* hexagonal boron nitride (P6₃/mmc), nitrogen-vacancy-assisted migration of nitrogen-site oxygen, q=+2: r2SCAN meta-GGA (remark: The guest and the vacancy have formal charges of one sign, so they may repel, and be kept together only by the definition; only the highest hops were relaxed with spin polarisation) top of the highest hop in which the guest moves 5.78 eV